DFT results

Formula  Symmetry  Case  Method  Remark  Magnetization M [μB per atom]
Pt<sub>2</sub>MnCuO<sub>7</sub>  P-1  -  r2SCAN+U  the magnetic order is undecided  0.18
NiPt<sub>6</sub>Ru  P4/mmm  fixed RuIr<sub>6</sub>Ni cell  AM05  doubtful  0.07
Fe6Co  R-3  (11-20) surface, 10.5 Å film  r2SCAN  -  2.59
CrB-type SrGe  -  -  r2SCAN+rVV10  -  0.00
MnCaPF  P4/nmm  -  r2SCAN  -  0.00
CuPd<sub>9</sub>Ni<sub>2</sub>  P4/mmm  -  r2SCAN  -  0.39
PaFr<sub>2</sub>Cl<sub>6</sub>  P-3m1  -  r2SCAN+rVV10  -  0.11
Cs2SrTiCl6  Fm-3m  -  r2SCAN+U+rVV10  -  0.00
IrPtRu2Ni4Si4  I4mm  -  HSE06  -  0.34
InPdTi  Cmcm  -  r2SCAN  -  0.00
IrNa<sub>2</sub>F<sub>6</sub>  P-31m  +1% equibiaxial strain in (0001), other strain components zero  PBEsol  -  0.11
PaBaS<sub>3</sub>  Pnma  -  r2SCAN+rVV10  -  0.00
Ca3V5O12  C2/c  -  r2SCAN+U  -  0.35
W<sub>4</sub>B<sub>3</sub>  Imm2  -  PBEsol  -  0.00
Na14Mn2O9  P-3  -  r2SCAN+U  -  0.40
SmAsSe  P4/nmm  -3.6% biaxial strain in the (001) plane, other dimensions held  PBEsol  -  1.69
AlAuBe<sub>2</sub>O<sub>4</sub>  P-3m1  -  r2SCAN  -  0.00
V3O5F3  Cc  -  r2SCAN+U  -  0.18
PaP2O7  P212121  -  r2SCAN  -  0.10
FeRh4Al5  P4/mmm  -  r2SCAN  -  0.00
CdHgLiF<sub>6</sub>  P312  -  r2SCAN  -  0.11
Pt6B  C2/c  -  r2SCAN  -  0.00
GaMn<sub>4</sub>GeC<sub>2</sub>  P-6m2  -  r2SCAN  -  0.59
BaCe2Si2S8  Cc  -  r2SCAN+rVV10  -  0.15
Ag<sub>3</sub>RhTiHf  P4mm  -  v2-sregTM  -  0.10
Cu<sub>2</sub>Co  Cmcm  -  r2SCAN  -  0.00
Np<sub>3</sub>TlLi<sub>2</sub>Se<sub>6</sub>  C2/m  -  r2SCAN+rVV10  -  0.00
HfAl<sub>2</sub>BeN<sub>4</sub>  Pc  -  r2SCAN  -  0.00
hexagonal GeSb<sub>2</sub>Te<sub>4</sub>  -  -  r2SCAN+rVV10  -  0.00
Fe4BiSb12  Im-3  -  r2SCAN  -  0.00
GaCoRuTa  F-43m  +2% equibiaxial strain in (111), other strain components zero  PBEsol  -  0.25
In<sub>2</sub>C  P-3  -  r2SCAN  -  0.00